Simulation summary

Fe3MoO6 in P-1 by r2SCAN+U → m_net per magnetic atom (spins free to rotate) 0.00 Bohr magnetons
Ca3FeRhO6 in R-3c by r2SCAN+U → m_net per magnetic atom (spins free to rotate) 0.00 Bohr magnetons
B1 MnO by r2SCAN+U → m_net per magnetic atom (spins free to rotate) 0.00 Bohr magnetons